{"formula": "Ba4Cu6F19", "sg": "I23, #197", "xc": "DFT (r2SCAN)", "log-log slope of magnetic moment versus volume": -0.01, "hydrostatic bulk modulus [GPa]": 67.6}
{"formula": "Fe4MnSi2V", "sg": "R-3m, #166", "xc": "DFT (r2SCAN)", "log-log slope of magnetic moment versus volume": 2.52, "hydrostatic bulk modulus [GPa]": 243}
{"formula": "Fe2PdPt", "sg": "Cmmm", "xc": "DFT (r2SCAN)", "log-log slope of magnetic moment versus volume": 0.32, "hydrostatic bulk modulus [GPa]": 199}
{"formula": "ZrMn3", "sg": "R-3m", "xc": "DFT (r2SCAN)", "log-log slope of magnetic moment versus volume": 1.16, "hydrostatic bulk modulus [GPa]": 80.1}
{"formula": "CoPt4Zn", "sg": "P4/mmm", "xc": "DFT (r2SCAN)", "log-log slope of magnetic moment versus volume": 0.25, "hydrostatic bulk modulus [GPa]": 230}
{"formula": "Sc4AuC2S", "sg": "P-6m2", "xc": "DFT (r2SCAN)", "log-log slope of magnetic moment versus volume": 2.14, "hydrostatic bulk modulus [GPa]": 121}
{"formula": "O47W17", "sg": "P2/m, #10", "xc": "r2SCAN+U", "log-log slope of magnetic moment versus volume": -0.04, "hydrostatic bulk modulus [GPa]": 174}
{"formula": "Ga2Lu3Mn3Si", "sg": "P-62m, #189", "xc": "DFT (r2SCAN)", "log-log slope of magnetic moment versus volume": 0.64, "hydrostatic bulk modulus [GPa]": 81.2}
{"formula": "Fe4Ir", "sg": "I4/m", "xc": "DFT (r2SCAN)", "log-log slope of magnetic moment versus volume": 0.54, "hydrostatic bulk modulus [GPa]": 203}
{"formula": "Ba3Mn2O9Ta", "sg": "C2/m, #12", "xc": "r2SCAN+U", "log-log slope of magnetic moment versus volume": 0.51, "hydrostatic bulk modulus [GPa]": 151}
{"formula": "SrInIrO6", "sg": "P-31c", "xc": "DFT (r2SCAN)", "log-log slope of magnetic moment versus volume": 0.02, "hydrostatic bulk modulus [GPa]": 75.1}
{"formula": "Ba2Ca6Pt", "sg": "Fm-3m, #225", "xc": "DFT (r2SCAN)", "log-log slope of magnetic moment versus volume": 5.48, "hydrostatic bulk modulus [GPa]": 15.2}
{"formula": "Ba6PdRh2", "sg": "P-31m, #162", "xc": "DFT (r2SCAN)", "log-log slope of magnetic moment versus volume": -0.38, "hydrostatic bulk modulus [GPa]": 21.0}
{"formula": "Sc2TiZn3", "sg": "P4/mmm, #123", "xc": "DFT (r2SCAN)", "log-log slope of magnetic moment versus volume": 1.17, "hydrostatic bulk modulus [GPa]": 90.5}
{"formula": "NiPt3", "sg": "P-6m2, #187", "xc": "DFT (r2SCAN)", "log-log slope of magnetic moment versus volume": 0.76, "hydrostatic bulk modulus [GPa]": 240}
{"formula": "B2FeIr5Mg2", "sg": "P4/mbm, #127", "xc": "DFT (r2SCAN)", "log-log slope of magnetic moment versus volume": 0.61, "hydrostatic bulk modulus [GPa]": 237}
{"formula": "BaLa2Zn", "sg": "P4/mmm, #123", "xc": "DFT (r2SCAN)", "log-log slope of magnetic moment versus volume": -0.01, "hydrostatic bulk modulus [GPa]": 22.3}
{"formula": "CaMnP2Ru", "sg": "I-4m2, #119", "xc": "DFT (r2SCAN)", "log-log slope of magnetic moment versus volume": 0.75, "hydrostatic bulk modulus [GPa]": 102}
{"formula": "Ba2Ca2Ga3", "sg": "C2/m", "xc": "DFT (r2SCAN)", "log-log slope of magnetic moment versus volume": -0.26, "hydrostatic bulk modulus [GPa]": 21.7}
{"formula": "La3Mg2Al", "sg": "P4/mmm", "xc": "DFT (r2SCAN)", "log-log slope of magnetic moment versus volume": 2.88, "hydrostatic bulk modulus [GPa]": 37.2}
{"formula": "Pd2SnS3", "sg": "P-3m1", "xc": "DFT (r2SCAN)", "log-log slope of magnetic moment versus volume": 4.00, "hydrostatic bulk modulus [GPa]": 52.5}
{"formula": "LaMn3Si2", "sg": "C2/m, #12", "xc": "DFT (r2SCAN)", "log-log slope of magnetic moment versus volume": 0.79, "hydrostatic bulk modulus [GPa]": 79.4}
{"formula": "CoRu2Sc4Sn", "sg": "R-3m, #166", "xc": "DFT (r2SCAN)", "log-log slope of magnetic moment versus volume": 1.97, "hydrostatic bulk modulus [GPa]": 118}
{"formula": "Fe2Ga8La", "sg": "Pbam, #55", "xc": "DFT (r2SCAN)", "log-log slope of magnetic moment versus volume": 3.08, "hydrostatic bulk modulus [GPa]": 87.7}